Calculated properties

scheelite-type RuKO4 by r2SCAN+rVV10 → conventional cell volume (Z = 4) 388.6 Å³
hexagonal ReSeTe (space group P-6m2, No. 187) by PBE+D3(BJ) → conventional cell volume (Z = 2) 129.8 Å³, volume per atom 21.64 Å³
tetragonal HfGeO4 (space group P-42_1m, No. 113) by DFT (PBEsol) → conventional cell volume 130.5 Å³, number of formula units Z 2
NiAu2 (space group Cmmm) by DFT (PBEsol) → conventional cell volume 178.1 Å³, number of atoms in the cell 12, volume per atom 14.84 Å³
SnSi3 (space group R-3m) by DFT (PBEsol) → conventional cell volume (hexagonal axes) 559.8 Å³, number of formula units Z 6
rhombohedral AlGaIn2As4 (space group R3m, No. 160) by DFT-LDA → conventional cell volume (hexagonal axes) 596.5 Å³, number of atoms in the cell 24
tetragonal CoRuHf4 (space group I422, No. 97) by optB88-vdW → conventional cell volume 225.2 Å³, number of atoms in the cell 12
rhombohedral Sc4P3 (space group R-3m, No. 166) by r2SCAN meta-GGA → conventional cell volume (hexagonal axes) 426.5 Å³, number of atoms in the cell 21
monoclinic MgTe2 (space group P2_1/c, No. 14) by r2SCAN meta-GGA → conventional cell volume (Z = 6) 538.6 Å³
trigonal Al2PAs (space group P3m1, No. 156) by GFN1-xTB (tight binding) → conventional cell volume (4 atoms) 85.80 Å³
C2H6N10S2 (space group P-1) by HSE06+D3 → conventional cell volume 213.9 Å³, number of formula units Z 1
half-Heusler SnPtMg by HSE12 → conventional cell volume 248.8 Å³, number of formula units Z 4
tetragonal In4MgAgLa (space group P4/mmm, No. 123) by DFT-LDA → conventional cell volume 165.3 Å³, number of atoms in the cell 7
orthorhombic Al2Y3Li5Si4 (space group Immm, No. 71) by DFT (PBE) → conventional cell volume 513.5 Å³, number of formula units Z 2
rhombohedral Bi2SeS (space group R3m, No. 160) by MACE-MPA-0 (machine-learned potential) → conventional cell volume (hexagonal axes) 321.4 Å³, number of formula units Z 3
rhombohedral In5Al2As4Bi3 (space group R3m, No. 160) by r2SCAN+D3(BJ) → conventional cell volume (hexagonal axes, Z = 3) 1274 Å³
monoclinic Li3RbS2 (space group C2/m, No. 12) by r2SCAN meta-GGA → conventional cell volume (24 atoms) 496.6 Å³
cubic Sn3N4 (space group I-43d, No. 220) by DFT (PBE) → conventional cell volume 428.1 Å³, number of formula units Z 4
tetragonal IrRuCaSi2 (space group I-4m2, No. 119) by DFT (PBEsol) → conventional cell volume (Z = 2) 165.2 Å³, volume per atom 16.52 Å³
trigonal Mg2SSe (space group P3m1, No. 156) by r2SCAN meta-GGA → conventional cell volume 97.30 Å³, number of formula units Z 1, volume per atom 24.32 Å³
Co2Pd2Ni5 (space group C2/m) by EAM (force field) → conventional cell volume (Z = 2) 215.0 Å³
monoclinic Nb2InLuO8 (space group Cm, No. 8) by r2SCAN+D3(BJ)-ATM → conventional cell volume 347.3 Å³, number of atoms in the cell 24
orthorhombic SnAu2Ag (space group Pmm2, No. 25) by DFT (PBEsol) → conventional cell volume 146.8 Å³, number of formula units Z 2
TiNbAl6 (space group Cmme) by DFT (PBEsol) → conventional cell volume (Z = 4) 500.9 Å³, volume per atom 15.65 Å³